{"compound": "scandium gallium oxide Sc3GaO", "space_group": "#221", "system": "(111) facet", "method": "GGA-PBEsol", "surface energy [J/m2]": 1.5}
{"compound": "Cd3ZnS4", "space_group": "I-42m", "system": "(102) surface", "method": "r²SCAN", "surface energy [J/m2]": 0.5}
{"compound": "zirconium vanadium chromium arsenide Zr4V3CrAs4", "space_group": "#6", "system": "(10-1) facet", "method": "r²SCAN", "surface energy [J/m2]": 1.9}
{"compound": "intermetallic BaRh2(111) surface", "space_group": "#227", "system": "top layer half a layer of Rh, then Ba", "method": "r²SCAN", "surface energy [J/m2]": 0.8}
{"compound": "intermetallic VPt4(100) surface", "space_group": "#87", "system": "9.2 Å film", "method": "r²SCAN", "surface energy [J/m2]": 2.4}
{"compound": "LiMnO4·3H2O(10-12) surface", "space_group": "#186", "system": "no spin", "method": "r²SCAN+rVV10", "surface energy [J/m2]": 0.4}
{"compound": "KNa3Ta4Si8O28", "space_group": "P1", "system": "(10-1) surface", "method": "r²SCAN", "remark": "perhaps lowered by a distortion", "surface energy [J/m2]": 1.2}
{"compound": "nickel platinum germanide NiPtGe2", "space_group": "#11", "system": "(001) facet, no spin", "method": "r²SCAN", "surface energy [J/m2]": 1.4}
{"compound": "C6H8N4S(001) surface", "space_group": "#14", "method": "r²SCAN+rVV10", "surface energy [J/m2]": 0.1}
{"compound": "yttrium aluminum selenide YAlSe3", "space_group": "#6", "system": "(20-1) facet", "method": "r²SCAN+rVV10", "remark": "may be polar", "surface energy [J/m2]": 0.4}
{"compound": "potassium aluminum bromide KAl2Br7", "space_group": "#14", "system": "(001) facet, top layer Al, then Br", "method": "r²SCAN+rVV10", "surface energy [J/m2]": 0.2}
{"compound": "Cu6I5Br(110) surface", "space_group": "#8", "method": "r²SCAN+rVV10", "surface energy [J/m2]": 0.3}